{"compound": "C4H7BrINS2", "space_group": "Cc, No. 9", "method": "PET-MAD-S 1.6 (machine-learned potential)", "conventional cell volume (64 atoms) [Å³]": 950.7, "volume per atom [Å³]": 14.86}